1. lanthanum monoxide (Fddd, No. 70): DFT-LDA formation energy per atom -3.0 eV/atom
2. SnBeAsP (I2_12_12_1, No. 24): r2SCAN meta-GGA formation energy per atom -0.3 eV/atom